{"compound": "Ni₇PtSi₈", "space_group": "P-1", "method": "r2SCAN, harmonic", "r²SCAN-calculated S_vib at 298 K [J/(mol K)]": 381, "r2SCAN maximum zone-center phonon frequency without the nonanalytic correction [cm^-1]": 431, "wavenumber of the largest imaginary mode at the r²SCAN level (written as negative, 0 if absent) [cm^-1]": 0, "frequency of the lowest-lying optic mode at the Brillouin-zone centre (r²SCAN, imaginary taken as negative) [cm^-1]": 92, "phonon DOS centroid (r2SCAN) [cm^-1]": 253, "DFT-r2SCAN zero point energy [meV atom⁻¹]": 47.1}
{"compound": "Hf₅Sn₃", "space_group": "P6₃/mcm", "method": "r2SCAN, harmonic", "r²SCAN-calculated S_vib at 298 K [J/(mol K)]": 320.0, "r2SCAN maximum zone-center phonon frequency without the nonanalytic correction [cm^-1]": 228, "wavenumber of the largest imaginary mode at the r²SCAN level (written as negative, 0 if absent) [cm^-1]": 0, "frequency of the lowest-lying optic mode at the Brillouin-zone centre (r²SCAN, imaginary taken as negative) [cm^-1]": 59, "phonon DOS centroid (r2SCAN) [cm^-1]": 126, "DFT-r2SCAN zero point energy [meV atom⁻¹]": 23.4}